Simulation summary

Cd3HgZn4Te8 in R3m, Ga-for-Zn substitution (site 2 of 4), substitution level 1/12 by HSE06 (remark: doubtful: a hybrid seldom loses a moment, so this one has probably kept a false state from its start) → calculated widest gap near the Fermi level 0.767 eV, calculated gap between filled and empty levels 0.000 eV, net spin moment of the cell 0.000 μB, largest spin moment on one atom 0.000 μB